Computed values

AcCuPuO6 (C2)
functional: r²SCAN shifted to the HSE06 gap
refractive index along the c axis at 589 nm: 2.26
RI at 589 nm (along b): 2.49
n(589 nm) for E ⊥ bc: 2.53